Simulation summary

Task: estimate the DFT (PBEsol) result for PbCdSTe (R3m).
Answer: calculated bandgap energy 0.50 eV

Q: What does HSE06 hybrid DFT give for anglesite (plumbous sulfate)?
A: The calculated bandgap energy is 5.59 eV.

Task: estimate the HSE06 hybrid DFT result for a thin film exposing the (010) face of Mg$_{2}$BN$_{2}$Br (approx. thickness 10 Å, Al instead of the outermost B).
Answer: calculated bandgap energy 2.90 eV

Q: What does HSE06 hybrid DFT give for RbCmCl4 (P-1)?
A: The calculated bandgap energy is 5.91 eV.